## Tl4UO2(PO4)2 (P42/nmc)
r²SCAN results
formation energy: -2.18 eV per atom

## CoTa₄S₈ (P6₃/mmc)
r²SCAN results
formation energy: -1.18 eV per atom

## Tc2As3 (P-1)
HSE06 results
formation energy: -0.41 eV per atom

## BaSrAuAg (F-43m)
LDA results
formation energy: -0.44 eV per atom

## ZnSnO₃ (P4/mbm)
LDA results
formation energy: -1.49 eV per atom

## ZnS2O7 (P-1)
PBEsol results
formation energy: -1.44 eV per atom

## HfPdNiAl (F4̄3m)
SCAN results
formation energy: -0.79 eV per atom

## triclinic CuWO₄
revTPSS results
formation energy: -1.52 eV per atom
measured: formation enthalpy -1105 kJ/mol, or -1.9088 eV/atom (298 K)

## Mg₂CdZnS₄ (P3m1), P3m1 order with 10% unlike pairs
r²SCAN results
formation energy: -1.26 eV per atom

## La4SbS3 (Pmmm)
r²SCAN+rVV10 results
formation energy: -2.17 eV per atom

## CoCuSn₄ (P4/mmm)
PBEsol results
formation energy: -0.07 eV per atom

## AgIn5S8 (R-3m), no spin
r²SCAN results
formation energy: -0.68 eV per atom

## half-Heusler ScPtSb (F-43m)
PBEsol results
formation energy: -1.19 eV per atom

## CdMg₂Zn₂S₂Te₃ (Cm)
PET-OMAD-S+D3(BJ) (machine-learned potential) results
formation energy: -0.67 eV per atom

## MnN₂Se₂ (P3̄m1)
vdW-DF-cx results
formation energy: -0.31 eV per atom

## Ca₃AgIn₁₂ (P4/mmm)
r²SCAN results
formation energy: -0.30 eV per atom

## WNi₃In₂ (P4/mmm)
PET-OMat-S (machine-learned potential) results
formation energy: 0.03 eV per atom

## La4WAs2Te (P2/m)
r²SCAN results
formation energy: -0.85 eV per atom

## Cs₃AgO (P6₃/mmc)
SevenNet-l3i5+D3(BJ) (machine-learned potential) results
formation energy: -0.59 eV per atom

## Rb₂Tl₂Br₅ (Ima2)
r²SCAN+rVV10 results
formation energy: -1.27 eV per atom

## Li₂Au₂Ni (Pmmn), 2 + 2 superlattice
LDA results
remark: doubtful: it includes the strain energy of another functional's geometry
formation energy: -0.21 eV per atom

## La3AuSi3 (Imm2)
r²SCAN results
formation energy: -0.84 eV per atom

## Ti₈AlC₄ (P6₃/mmc)
r²SCAN results
formation energy: -0.75 eV per atom

## vacancy-ordered double perovskite Rb₂SnBr₆
LAK results
formation energy: -1.35 eV per atom